DFT results

## HoMnO3 [P63cm]
rev-vdW-DF2 results
cell volume: 366.0 Å³
number of formula units Z: 6

## hexagonal Hg₃TaW₂S₆ [P-62m]
r²SCAN+rVV10 results
volume of the unit cell (12 atoms): 241.1 Å³

## orthorhombic GeS [Pnma]
rev-vdW-DF2 results
unit-cell volume: 166.5 Å³
number of atoms in the cell: 8
volume per atom: 20.81 Å³

## orthorhombic Sr₂Pd₃Ag₄ [Fmmm]
HSE06 results
cell volume (Z = 4): 749.9 Å³
volume per atom: 20.83 Å³

## trigonal ordered In₀.₂₅Ga₀.₇₅P₀.₅As₀.₅ [P3m1]
GFN1-xTB (tight binding) results
cell volume: 188.8 Å³
number of atoms in the cell: 8
volume per atom: 23.61 Å³

## rhombohedral Sr₂CuO₂I [R-3m]
PBEsol results
conventional cell volume (hexagonal axes, 18 atoms): 420.5 Å³

## cubic RuSi₂ [Fm-3m]
rSCAN results
unit cell volume (Z = 4): 179.0 Å³
volume per atom: 14.92 Å³

## orthorhombic CaMgPb [Pnma]
PBEsol results
unit cell volume: 326.5 Å³
number of atoms in the cell: 12
volume per atom: 27.21 Å³